First-principles data

monoclinic BiTlNa2Se4 (P2/m, no. 10); r2SCAN+rVV10; formation energy -0.75 eV per atom
LiCuAl2S4 (I-4); DD-PBE0; calculated band gap 3.86 eV
Ba2ZnV2O8 (P21/c); r2SCAN + spin-orbit coupling; r2SCAN gap with the coupling 3.90 eV
tetragonal AlCuNiMo (P4mm, no. 99); r2SCAN meta-GGA; density of states within about 0.2 eV of the Fermi level 0.480 states/eV per atom; mean Fermi velocity 4.940 10⁵ m/s
monoclinic Al2CoSi2 (C2/m, no. 12); r2SCAN meta-GGA; formation energy -0.21 eV per atom
trigonal Mn3La2CaO9 (P-3c1, no. 165); r2SCAN+U; mean Bader charge (Ca) 1.62 e; mean Bader charge (La) 2.16 e; mean Bader charge (Mn) 1.87 e; mean Bader charge (O) -1.28 e
Cd3(BO3)2 (P-1); r2SCAN shifted to the HSE06 gap; onset of direct absorption at 1 per μm 4.43 eV; calculated onset above band gap 1.08 eV; onset of direct absorption at 10 per μm 5.43 eV; direct absorption at 589 nm 0.00 per μm; efficiency of an ideal solar cell 0.5 μm thick by direct absorption 0.1 %
monoclinic Ga3Rh2Mg2 (C2/m, no. 12); r2SCAN meta-GGA; states at the Fermi level 0.32 per eV per atom
Mn2Fe2NiIrGa2 (P-4m2); r2SCAN meta-GGA; mean Bader basin volume (Mn) 10.5 Å³; mean Bader basin volume (Fe) 11.7 Å³; mean Bader basin volume (Ni) 12.7 Å³; mean Bader basin volume (Ir) 19.8 Å³; mean Bader basin volume (Ga) 12.1 Å³
VP2O7 (P21), at 300 K; r2SCAN+U; lattice thermal conductivity (a) 4.5 W/(m K); lattice thermal conductivity (b) 2.5 W/(m K); lattice thermal conductivity (c) 3.3 W/(m K)
Fe4Ir (I4/m), -2.4% biaxial strain in the (100) plane; PET-OMat-S (machine-learned potential); volume 12.0 Å³ per atom
monoclinic FeBa2O4 (P21/c, no. 14); r2SCAN+U; electron effective mass 20.00 electron masses
rhombohedral MoW4Ta2 (R-3m, no. 166), uniaxially strained by +2.4% along [0001]; EAM (force field); energy relative to the unstrained cell 8.883 meV/atom; uniaxial stress, positive in tension 7.119 GPa
Ba2In2O5 (P4/mmm); optB88-vdW (remark: doubtful: it includes the strain energy of another functional's geometry); formation energy -2.30 eV per atom
tetragonal PdNiMg2 (P4/mmm, no. 123); r2SCAN meta-GGA; electrons per atom (filled shells, Ni 3d) 9.1; band centre from the Fermi level (filled shells, Ni 3d) -1.76 eV; electrons per atom (filled shells, Pd 4d) 9.6; band centre from the Fermi level (filled shells, Pd 4d) -3.36 eV
CaZn3Ge2 (C2/m); r2SCAN meta-GGA; electrons per atom (filled shells, Zn 3d) 10; band centre from the Fermi level (filled shells, Zn 3d) -8.04 eV; electrons per atom (filled shells, Ge 4s) 1.7; band centre from the Fermi level (filled shells, Ge 4s) -9.05 eV; electrons per atom (filled shells, Ge 4p) 4.0; band centre from the Fermi level (filled shells, Ge 4p) -3.31 eV